crystal, symmetry, functional, result
NiAu4Cd, "P4/mmm, tetragonal", r2SCAN, unit cell volume (6 atoms) 100.1 Å³
Ta4VC2N3, "P3m1, trigonal", HSE06, cell volume 105.1 Å³; number of formula units Z 1
NaScPt2, "Fm-3m, cubic", r2SCAN, cell volume V 273.4 Å³; number of formula units Z 4
Zr2GeSn, "P3m1, trigonal", revPBE, unit cell volume 199.4 Å³; number of atoms in the cell 8